With r2SCAN+rVV10, we obtain for RbPuTe4 in P4/nbm an effective mass of holes in the a–b plane of 3.9 m₀.
With r2SCAN+U+rVV10, we obtain for CrSn3Br2Cl6 in C2/m a mh* (∥ b) of 0.87 m₀ and a hole effective mass along the c axis of 1.4 m₀.
With r²SCAN, we obtain for YB5O9 in P21/c an effective hole mass along a direction tilted 15° from the normal to the b–c plane of 5.0 m₀, a mh* (15° from c) of 8.9 m₀ and a mh* (∥ b) of 9.1 m₀.
With r²SCAN, we obtain for SrPd2P3 in P2_1/c a mh* (∥ b) of 0.24 m₀, an effective hole mass along a direction tilted 5° from the normal to the b–c plane of 0.37 m₀ and a mh* (5° from c) of 3.6 m₀.
Calculations on LiTlSnF4 in P21/m with r²SCAN yield a mh* (∥ b) of 0.74 m₀, a hole effective mass along the c axis of 2.4 m₀ and a mh* normal to the bc plane of 9.4 m₀.
Calculations on C12H14N2O7S in P-1 with r2SCAN+rVV10 yield a hole mass along the a-axis of 1.1 m₀.
Calculations on FePaAsO5 in C2/c with r2SCAN+U yield an effective hole mass along a direction tilted 9° from the normal to the b–c plane of 2.9 m₀, a mh* (9° from c) of 20 m₀ and a mh* (∥ b) of 26 m₀.
With r2SCAN+rVV10, we obtain for K2CuAuBr6 in I4/mmm an effective mass of holes in the a–b plane of 0.20 m₀ and a hole effective mass along the c axis of 0.66 m₀.
With r²SCAN, we obtain for BaZnF4 in I4/mcm an effective mass of holes in the a–b plane of 12 m₀ and a hole effective mass along the c axis of 3.9 m₀.
With r2SCAN+U, we obtain for Ca3Cr2Si4O14 in C2/c a hole effective mass along the c axis of 2.1 m₀ and a mh* (∥ b) of 43 m₀.
With r2SCAN+rVV10, we obtain for Rb6Br2Cl3F in C2/m a mh* (∥ b) of 2.0 m₀, a mh* (19° from c) of 7.7 m₀ and an effective hole mass along a direction tilted 19° from the normal to the b–c plane of 13 m₀.
With r2SCAN+U+rVV10, we obtain for CsTlNiBr4 in P2_1/m a valence-band hole effective mass at an angle of 18° to a of 0.77 m₀, a valence-band hole effective mass at an angle of 18° to the reciprocal axis c* of 1.8 m₀ and a mh* (∥ b) of 3.8 m₀.
With r2SCAN+rVV10, we obtain for C13H11N3O2 in Cc an effective hole mass along a direction tilted 2° from the normal to the b–c plane of 1.8 m₀, a mh* (2° from c) of 12 m₀ and a mh* (∥ b) of 21 m₀.
With r2SCAN+rVV10, we obtain for RbKNa2Te2 in P4mm an effective mass of holes in the a–b plane of 1.1 m₀.
Calculations on Cs2Cu3PdF12 in R-3m with r²SCAN yield an effective mass of holes in the a–b plane of 8.6 m₀ and a hole effective mass along the c axis of 2.0 m₀.
With r2SCAN+rVV10, we obtain for C28H36N2O4S2 in P-1 a valence-band hole effective mass at an angle of 4° to a of 2.0 m₀ and an effective mass of holes at 11° to the b-axis of 4.3 m₀.
With r2SCAN+rVV10, we obtain for CsNaPtSb2 in Cmcm a hole effective mass along the c axis of 0.25 m₀, a mh* (∥ b) of 3.3 m₀ and a hole mass along the a-axis of 6.1 m₀.
Calculations on Li2CdUCl8 in P2/m with r2SCAN+U yield a mh* (3° from c) of 12 m₀ and an effective hole mass along a direction tilted 3° from the normal to the b–c plane of 25 m₀.
Calculations on NbOTe4Cl4 in P-1 with r2SCAN+rVV10 yield a hole mass along the a-axis of 2.1 m₀, an effective hole mass 5° away from the [01−1] direction of 10 m₀ and an effective hole mass 10° away from the [1−1−1] direction of 17 m₀.
With r2SCAN+rVV10, we obtain for C16H20CoMo6N6O22 in P-1 a hole effective mass along the c axis of 5.8 m₀.
Calculations on K3LaY2Se6 in C2/m with r2SCAN+rVV10 yield a hole mass along the a-axis of 0.62 m₀, a mh* (∥ b) of 0.62 m₀ and an effective mass of holes along c* of 3.1 m₀.
With r2SCAN+rVV10, we obtain for TlRe3S4Cl2 in P-1 a hole mass along the a-axis of 1.9 m₀ and a mh* normal to the ac plane of 16 m₀.
Calculations on Ca3SnTe4 in Cmmm with r2SCAN+rVV10 yield a hole mass along the a-axis of 0.57 m₀, a hole effective mass along the c axis of 1.8 m₀ and a mh* (∥ b) of 9.0 m₀.
Calculations on K2MoO4 in C2/m with r²SCAN yield an effective hole mass 24° away from the [101] direction of 3.2 m₀, an effective hole mass 6° away from the [10−1] direction of 3.9 m₀ and a mh* (∥ b) of 6.2 m₀.
Calculations on Ba2HOAt in C2/m with r2SCAN+rVV10 yield a mh* (∥ b) of 1.9 m₀ and a hole mass along the a-axis of 2.1 m₀.
With r²SCAN, we obtain for PaNpO4 in R-3m an effective mass of holes in the a–b plane of 12 m₀ and a hole effective mass along the c axis of 7.1 m₀.
With r2SCAN+U, we obtain for K2Mn(OH)6 in R-3 an effective mass of holes in the a–b plane of 27 m₀ and a hole effective mass along the c axis of 22 m₀.
Calculations on FeTi2(PO4)3 in R-3c with r2SCAN+U yield an effective mass of holes in the a–b plane of 12 m₀ and a hole effective mass along the c axis of 15 m₀.
Calculations on NaUBr5 in C2/c with r2SCAN+U yield an effective hole mass along a direction tilted 11° from the normal to the b–c plane of 41 m₀.
With r2SCAN+U, we obtain for Ti3O5 in P1 a hole effective mass at 18° from the normal to the ac plane of 7.3 m₀ and a valence-band hole effective mass at an angle of 17° to a of 45 m₀.
Calculations on K2CeCl8 in C2/m with r2SCAN+rVV10 yield an effective hole mass along a direction tilted 7° from the normal to the b–c plane of 3.8 m₀, a mh* (∥ b) of 6.2 m₀ and a mh* (7° from c) of 16 m₀.
Calculations on AgScGeS3 in Pnma with r²SCAN yield a hole effective mass along the c axis of 0.78 m₀, a hole mass along the a-axis of 1.1 m₀ and a mh* (∥ b) of 2.6 m₀.